Calculated properties

Calculations on CuSeS (Pca2_1) with WC yield a volume of the unit cell of 205.3 Å³, a number of atoms in the cell of 12 and a volume per atom of 17.11 Å³.
Calculations on WMo2N (C2/m) with DFT-r2SCAN yield a cell volume of 207.4 Å³ and a number of atoms in the cell of 16.
Calculations on RuZn7 (Fm-3m) with PET-OMat-S (machine-learned potential) yield a volume of the conventional unit cell of 460.5 Å³ and a number of atoms in the cell of 32.
With DFT-r2SCAN, we obtain for Nb3AlC2 (P63/mmc) a cell volume of 161.3 Å³, a number of formula units Z of 2 and a volume per atom of 13.44 Å³.